Simulation summary

crystal & symmetry & theory & result \\
\hline
Au2Y3Ge4 & C2/m & r²SCAN & ⟨q_Bader⟩(Y) 1.76 e; ⟨q_Bader⟩(Au) -1.33 e; ⟨q_Bader⟩(Ge) -0.65 e \\
Zr2HfScP4 & P2/m & r²SCAN & ⟨q_Bader⟩(Sc) 1.65 e; ⟨q_Bader⟩(Hf) 1.85 e; ⟨q_Bader⟩(Zr) 1.76 e; ⟨q_Bader⟩(P) -1.76 e \\
RhFeZr2 & P4/mmm & r²SCAN & ⟨q_Bader⟩(Zr) 1.39 e; ⟨q_Bader⟩(Fe) -1.22 e; ⟨q_Bader⟩(Rh) -1.57 e \\
SnAu2BaSe4 & I222 & r2SCAN+rVV10 & ⟨q_Bader⟩(Ba) 1.53 e; ⟨q_Bader⟩(Au) -0.05 e; ⟨q_Bader⟩(Sn) 1.26 e; ⟨q_Bader⟩(Se) -0.67 e \\
CdCl2-type CoCl2 & R-3m & r2SCAN+U+rVV10 & ⟨q_Bader⟩(Co) 1.27 e; ⟨q_Bader⟩(Cl) -0.63 e \\
Mg4AgAl & I422 & r²SCAN & ⟨q_Bader⟩(Mg) 1.17 e; ⟨q_Bader⟩(Ag) -2.81 e; ⟨q_Bader⟩(Al) -1.88 e \\
Sn3AgCl7 & P2_1 & r2SCAN+rVV10 & ⟨q_Bader⟩(Ag) 0.60 e; ⟨q_Bader⟩(Sn) 1.30 e; ⟨q_Bader⟩(Cl) -0.64 e \\
InCuPtRh & F-43m & r²SCAN & ⟨q_Bader⟩(Rh) -0.37 e; ⟨q_Bader⟩(Pt) -0.79 e; ⟨q_Bader⟩(Cu) 0.28 e; ⟨q_Bader⟩(In) 0.88 e \\
BeSrPF & P4/nmm & r²SCAN & ⟨q_Bader⟩(Sr) 1.60 e; ⟨q_Bader⟩(Be) 1.61 e; ⟨q_Bader⟩(P) -2.35 e; ⟨q_Bader⟩(F) -0.85 e \\
ZnAu3Ba2Sb4 & P-4m2 & r2SCAN+rVV10 & ⟨q_Bader⟩(Ba) 1.34 e; ⟨q_Bader⟩(Au) -0.78 e; ⟨q_Bader⟩(Zn) 0.18 e; ⟨q_Bader⟩(Sb) -0.13 e \\
Al2MgTe4 & I-42m & r2SCAN+rVV10 & ⟨q_Bader⟩(Mg) 1.59 e; ⟨q_Bader⟩(Al) 1.98 e; ⟨q_Bader⟩(Te) -1.39 e \\
ZnPdTi & P6_3/mmc & r²SCAN & ⟨q_Bader⟩(Ti) 1.21 e; ⟨q_Bader⟩(Pd) -1.14 e; ⟨q_Bader⟩(Zn) -0.07 e \\